Calculated properties

| formula | symmetry | system | functional | remark | result |
|---|---|---|---|---|---|
| rhombohedral Ag<sub>2</sub>SrLi<sub>2</sub>P<sub>2</sub> | R-3m, No. 166 | - | PET-MAD-S 1.6 (machine-learned potential) | - | bulk modulus 56 GPa |
| orthorhombic RhNi<sub>2</sub>B | Cmcm, No. 63 | - | r2SCAN | - | field gradient Vzz (B) -0.38 ×10²¹ V/m²; field gradient's asymmetry (B) 0.76; quadrupole coupling size (B) 0.372 MHz; highest NQR line (B) 0.203 MHz |
| Zr3NbIn2 | Cmmm | - | r2SCAN | - | elastic constant (C44) 59.9 GPa; elastic constant (C55) 64.4 GPa; elastic constant (C66) 12.6 GPa |
| monoclinic Ni<sub>2</sub>Rb<sub>2</sub>O<sub>5</sub> | C2, No. 5 | - | r²SCAN+U | - | magnetic moment 0.0 μB per atom |
| a-TiO<sub>2</sub>-SiO<sub>2</sub>-GeO<sub>2</sub> (molar ratio 38:34:28) | - | - | r²SCAN+rVV10 | a learned potential made the glass | density 3.162 g/cm³; Young's modulus 63.403 GPa; mean coordination of the cations 4.328; mean bond length 1.748 Å; formation energy -2.712 eV/atom |
| monoclinic TlCs<sub>5</sub>Br<sub>6</sub> | C2/m, No. 12 | - | r²SCAN+rVV10 | - | mean Bader charge (Cs) 0.83 e; mean Bader charge (Tl) 0.68 e; mean Bader charge (Br) -0.81 e |
| orthorhombic InAuSr | Pnma, No. 62 | neutral In-site vacancy (V<sub>In</sub>), In-rich limit | r2SCAN | - | unrelaxed formation energy 1.69 eV |
| monoclinic Al<sub>2</sub>GaBAs<sub>4</sub> | Pm, No. 6 | - | r2SCAN | doubtful | static dielectric constant 11 |